First-principles data

formula	space group	system	method	result
C40 VSi2	P6222	-1.2% uniaxial strain along [11-20]	r2SCAN meta-GGA	lowest Γ-point phonon frequency excluding acoustic modes (imaginary reported as negative) 158.3 1/cm
Fe8Co2AlSn	I4/mmm	-	PET-OMat-S (machine-learned potential)	lowest Γ-point phonon frequency excluding acoustic modes (imaginary reported as negative) 116.7 1/cm
In5GaAs3PSb2	P1	+2.4% biaxial strain in the (010) plane, other dimensions held	DFT (PBEsol)	lowest Γ-point phonon frequency excluding acoustic modes (imaginary reported as negative) 43.05 1/cm
V₃As	Pm-3n	on the lattice of V3P	DFT (PBEsol)	lowest Γ-point phonon frequency excluding acoustic modes (imaginary reported as negative) 178.4 1/cm
Cu₂HfP₂	P-3m1	-	HSE03	lowest Γ-point phonon frequency excluding acoustic modes (imaginary reported as negative) 106.0 1/cm
HfGeO₄	I-4m2	-	DFT (PBEsol)	lowest Γ-point phonon frequency excluding acoustic modes (imaginary reported as negative) 141.3 1/cm; ⟨ε∞⟩ 4.219; isotropically averaged refractive index n(λ → ∞) 2.054; signed birefringence (nε − nω) 0.012
CaMnF₆	R-3	-3% uniaxial strain along [0001]	HSE06 hybrid DFT	lowest Γ-point phonon frequency excluding acoustic modes (imaginary reported as negative) 50.51 1/cm
TaCr2	Fd-3m	+1% uniaxial strain along [111]	DFT (PBEsol)	lowest Γ-point phonon frequency excluding acoustic modes (imaginary reported as negative) 150.5 1/cm
TiTaMoRu₃	P3m1	-	PET-MAD-S 1.6 (machine-learned potential)	lowest Γ-point phonon frequency excluding acoustic modes (imaginary reported as negative) 107.4 1/cm
ZnGa6SiN8	P-42m	-	PET-MAD-S 1.6 (machine-learned potential)	lowest Γ-point phonon frequency excluding acoustic modes (imaginary reported as negative) 148.1 1/cm; average κL at 300 K 61.83 W m-1 K-1; lattice thermal conductivity perpendicular to the c axis at 300 K 62.65 W m-1 K-1; κL along the c axis at 300 K 60.20 W m-1 K-1; average κL at 300 K (isotopically pure) 65.99 W m-1 K-1
K₂BaTa₂O₇	I4/mmm	-	DFT (PBEsol)	lowest Γ-point phonon frequency excluding acoustic modes (imaginary reported as negative) 68.72 1/cm; ⟨ε∞⟩ 4.286; isotropically averaged refractive index n(λ → ∞) 2.070; signed birefringence (nε − nω) -0.162
Fe₆SbSi	P4/mmm	-	PET-OMat-S (machine-learned potential)	lowest Γ-point phonon frequency excluding acoustic modes (imaginary reported as negative) 128.0 1/cm